With HSE06 + spin-orbit coupling, we obtain for the Ga0.625Al0.375Sb/Al0.125In0.875As heterojunction, strained to AlSb (001) a conduction band offset (Al0.125In0.875As relative to Ga0.625Al0.375Sb) of -1.01 eV, a valence band offset (Ga0.625Al0.375Sb relative to Al0.125In0.875As) of 0.388 eV, a computed band gap of Ga0.625Al0.375Sb of 0.971 eV and a computed band gap of Al0.125In0.875As of 0.349 eV.